Calculated properties

Crystal; Space group; System; Theory; Remark; Result
Ru4Pd2Ni2Si7Ge; Cm; -; r2SCAN meta-GGA; -; "density of states within about 0.4 eV of the Fermi level 0.294 states/eV per atom; energy of mixing from Ru2PdNiGe4 and Ru2PdNiSi4 in the Pm structure 6.412 meV/atom"
4H(b)-TaSe2; -; Pd substitutional on Ta (PdTa) (site 2 of 2), 1 in every 12 substituted; rVV10; -; density of states within about 0.4 eV of the Fermi level 0.616 states/eV per atom
Ta2CoAl3; P63/mmc; -; HSE06 hybrid DFT; -; density of states within about 0.4 eV of the Fermi level 0.481 states/eV per atom
Ta4ZrVN6; P-6; on the lattice of Ta4NbVN6; r2SCAN+SOC; -; density of states within about 0.4 eV of the Fermi level 0.158 states/eV per atom
Ti3Pt2Ni; P21/m; -; BEEF-vdW; -; density of states within about 0.4 eV of the Fermi level 0.988 states/eV per atom
YbCo3; R-3m; Ru substitutional on Co (RuCo) (site 2 of 3), doped with 11.1% ruthenium; r2SCAN meta-GGA; 4f moments left out; "density of states within about 0.4 eV of the Fermi level 0.765 states/eV per atom; spin polarisation near the Fermi level -62.87 %; net spin moment of the cell 13.55 μB; largest spin moment on one atom 1.952 μB"
Ba2MgCu2; P4/mbm; neutral Cu-site vacancy (VCu), simulation box of 40 atoms; N12; doubtful: the cells may differ in a second way, such as a distortion that only some of them made, so their differences needn't come from the stated change; density of states within about 0.4 eV of the Fermi level 0.735 states/eV per atom
LaYBiTe; Cm; -; r2SCAN+D3(BJ)-ATM; -; density of states within about 0.4 eV of the Fermi level 0.470 states/eV per atom
Ti4RuNi3Si4; Pm; neutral Si-site vacancy (VSi) (site 4 of 4), simulation box of 24 atoms; r2SCAN meta-GGA; -; density of states within about 0.4 eV of the Fermi level 0.715 states/eV per atom
In5AlN5As; P1; Ga substituting for In (site 3 of 5), 1 in 10; HSE06 hybrid DFT; -; density of states within about 0.4 eV of the Fermi level 0.052 states/eV per atom
Fe11Co; P-6m2; -; HSE06 hybrid DFT; -; "density of states within about 0.4 eV of the Fermi level 0.821 states/eV per atom; shear modulus (Hill average) 204.3 GPa; Young's modulus (Hill average) 507.2 GPa; elastic constant C11 613.2 GPa; elastic constant C12 208.6 GPa; elastic constant C13 159.9 GPa"
IrCuIn4; Fmmm; Fe substitutional on Cu (FeCu), 1 in every 4 substituted; HSE06 hybrid DFT; -; "density of states within about 0.4 eV of the Fermi level 0.416 states/eV per atom; spin polarisation near the Fermi level 0.02 %; net spin moment of the cell 3.387 μB; largest spin moment on one atom 3.323 μB"
La3Ag2; Fmmm; -; r2SCAN meta-GGA; -; "density of states within about 0.4 eV of the Fermi level 1.116 states/eV per atom; shear modulus (Hill average) 17.89 GPa; Young's modulus (Hill average) 46.16 GPa; Poisson's ratio (Hill average) 0.290; longitudinal speed of sound in a polycrystal 2.918 km/s; transverse speed of sound in a polycrystal 1.587 km/s"
FeIr3; Pm-3m; Ni substitutional on Fe (NiFe), 1 in every 8 substituted; rev-vdW-DF2; doubtful; "density of states within about 0.4 eV of the Fermi level 1.350 states/eV per atom; spin polarisation near the Fermi level 17.51 %; net spin moment of the cell 15.4 μB; largest spin moment on one atom 2.238 μB"
Ba2GeTe5; Cm; neutral Te-site vacancy (VTe) (site 3 of 4), simulation box of 32 atoms; DFT (PBEsol); -; density of states within about 0.4 eV of the Fermi level 0.145 states/eV per atom
Ti2VFe; P4/mmm; Ta substitutional on vanadium (Ta_V), 1 in every 8 substituted; r2SCAN meta-GGA; -; density of states within about 0.4 eV of the Fermi level 0.926 states/eV per atom
Nb5Si3; Fmmm; Cr substitutional on Nb (CrNb) (4-fold site), 1 in every 20 substituted; mBEEF; -; "density of states within about 0.4 eV of the Fermi level 0.392 states/eV per atom; spin polarisation near the Fermi level 7.98 %; net spin moment of the cell 1.911 μB; largest spin moment on one atom 2.564 μB"
Fe8Al; I4/mmm; Pt substituting for Fe (next to 1 Al and 13 Fe), 1 in 24; r2SCAN meta-GGA; -; "density of states within about 0.4 eV of the Fermi level 0.668 states/eV per atom; spin polarisation near the Fermi level -48.07 %; net spin moment of the cell 59.55 μB; largest spin moment on one atom 2.790 μB"
CaLa3Se4; Pm-3m; neutral Xe in an interstitial position (Xe_i), simulation box of 32 atoms; HSE06 hybrid DFT; -; density of states within about 0.4 eV of the Fermi level 0.381 states/eV per atom
MgScPd6; P4/mmm; neutral Mg-site vacancy (VMg), simulation box of 32 atoms; BEEF-vdW; -; density of states within about 0.4 eV of the Fermi level 0.846 states/eV per atom
MoSi5C6; P3m1; -; PBEsol+SOC; -; density of states within about 0.4 eV of the Fermi level 0.185 states/eV per atom
Sc7P3; P63mc; -; r2SCAN+SOC; -; density of states within about 0.4 eV of the Fermi level 0.855 states/eV per atom
Y4CoRh5Sn4; Pm; -; DFT (PBEsol); doubtful: the average over energy may be far from the value at the Fermi level itself, and can even change the other way; density of states within about 0.4 eV of the Fermi level 0.582 states/eV per atom
Pb3CdSe4; I4/mmm; ordered, space group I4mm; r2SCAN meta-GGA; -; "density of states within about 0.4 eV of the Fermi level 0.049 states/eV per atom; energy relative to the P4/mmm order 3.817 meV/atom"